Simulation summary

Calculations on Li3TaO4 (P2/c, monoclinic) with r²SCAN yield a single-crystal elastic constant C44 of 96.4 GPa, a single-crystal elastic constant C55 of 94.3 GPa, a single-crystal elastic constant C66 of 34.6 GPa, a single-crystal elastic constant C15 of -3.0 GPa, a single-crystal elastic constant C25 of -2.6 GPa and a single-crystal elastic constant C35 of -5.5 GPa.
Calculations on LaNiGe2 (Cmcm, orthorhombic) with r²SCAN yield a single-crystal elastic constant C44 of 69.3 GPa, a single-crystal elastic constant C55 of 51.9 GPa and a single-crystal elastic constant C66 of 65.5 GPa.
Calculations on MgNiAl3 (P2_1/m, monoclinic) with r²SCAN yield a single-crystal elastic constant C46 of -0.6 GPa.
Calculations on BaSrMgAs2 (Cmc2_1, orthorhombic) with r²SCAN+rVV10 and r²SCAN yield a single-crystal elastic constant C11 of 81.8 GPa, a single-crystal elastic constant C12 of 15.9 GPa, a single-crystal elastic constant C13 of 27.8 GPa, a single-crystal elastic constant C22 of 54.3 GPa, a single-crystal elastic constant C23 of 34.0 GPa and a single-crystal elastic constant C33 of 70.3 GPa.
With r²SCAN, we obtain for La8Ir5Ag (I-4, tetragonal) a single-crystal elastic constant C16 of -1.0 GPa.
With r²SCAN+rVV10, we obtain for K2PdCl4 (P4/mmm, tetragonal) a single-crystal elastic constant C11 of 36.6 GPa, a single-crystal elastic constant C12 of 6.5 GPa, a single-crystal elastic constant C13 of 9.9 GPa, a single-crystal elastic constant C33 of 28.7 GPa, a single-crystal elastic constant C44 of 9.8 GPa and a single-crystal elastic constant C66 of 7.8 GPa.
With r²SCAN, we obtain for SrLaCuAlO5 (Pbcm, orthorhombic) (remark: elastically unstable) a single-crystal elastic constant C11 of 134 GPa, a single-crystal elastic constant C12 of 68.3 GPa, a single-crystal elastic constant C13 of 57.0 GPa, a single-crystal elastic constant C22 of 251 GPa, a single-crystal elastic constant C23 of 80.4 GPa and a single-crystal elastic constant C33 of 234 GPa.
With r²SCAN, we obtain for CuS3O9 (Cc, monoclinic) a single-crystal elastic constant C44 of 23.0 GPa, a single-crystal elastic constant C55 of 19.3 GPa, a single-crystal elastic constant C66 of 14.5 GPa, a single-crystal elastic constant C15 of -8.7 GPa, a single-crystal elastic constant C25 of 2.4 GPa and a single-crystal elastic constant C35 of 0.3 GPa.
Calculations on Sr2MnZrSe5 (Cmc2_1, orthorhombic) with r²SCAN+rVV10 yield a single-crystal elastic constant C11 of 96.9 GPa, a single-crystal elastic constant C12 of 26.1 GPa, a single-crystal elastic constant C13 of 28.5 GPa, a single-crystal elastic constant C22 of 69.3 GPa, a single-crystal elastic constant C23 of 31.7 GPa and a single-crystal elastic constant C33 of 54.2 GPa.
Calculations on C10H8N2O7P2Sn3 (P-1, triclinic) with r²SCAN+rVV10 yield a single-crystal elastic constant C24 of 4.0 GPa, a single-crystal elastic constant C25 of -1.8 GPa, a single-crystal elastic constant C26 of 3.2 GPa, a single-crystal elastic constant C34 of -3.1 GPa, a single-crystal elastic constant C35 of -1.8 GPa and a single-crystal elastic constant C36 of -1.3 GPa.
With r²SCAN, we obtain for Cu3VO6 (Cmc21) a single-crystal elastic constant C11 of 201 GPa, a single-crystal elastic constant C12 of 34.6 GPa, a single-crystal elastic constant C13 of 63.0 GPa, a single-crystal elastic constant C22 of 60.5 GPa, a single-crystal elastic constant C23 of 12.3 GPa and a single-crystal elastic constant C33 of 166 GPa.
Calculations on CaPdGe2 (Immm) with r²SCAN yield a single-crystal elastic constant C44 of 38.9 GPa, a single-crystal elastic constant C55 of 19.6 GPa and a single-crystal elastic constant C66 of 36.6 GPa.
With r²SCAN, we obtain for Sc2Ir5GaSi2 (P4/mbm) a single-crystal elastic constant C11 of 335 GPa, a single-crystal elastic constant C12 of 165 GPa, a single-crystal elastic constant C13 of 152 GPa, a single-crystal elastic constant C33 of 386 GPa, a single-crystal elastic constant C44 of 98.5 GPa and a single-crystal elastic constant C66 of 132 GPa.
With r²SCAN, we obtain for Mg4CuAg3 (P4/mmm, tetragonal) a single-crystal elastic constant C11 of 94.3 GPa, a single-crystal elastic constant C12 of 59.0 GPa, a single-crystal elastic constant C13 of 63.5 GPa, a single-crystal elastic constant C33 of 89.7 GPa, a single-crystal elastic constant C44 of 57.6 GPa and a single-crystal elastic constant C66 of 55.9 GPa.
With r²SCAN+rVV10, we obtain for SnSiO3 (R-3, rhombohedral) a single-crystal elastic constant C15 of -8.6 GPa.
With r²SCAN, we obtain for Y6N5 (C2/m, monoclinic) a single-crystal elastic constant C44 of 97.6 GPa, a single-crystal elastic constant C55 of 99.9 GPa, a single-crystal elastic constant C66 of 103 GPa, a single-crystal elastic constant C15 of 6.2 GPa, a single-crystal elastic constant C25 of -2.3 GPa and a single-crystal elastic constant C35 of 0.8 GPa.